CsSrP (P4/nmm) was studied in MACE-MPA-0 (machine-learned potential), where its cell volume V (6 atoms) equals 229.0 Å³.
Within PBEsol, HfZrO4 (Pc) is found to have a cell volume V (12 atoms) of 133.2 Å³.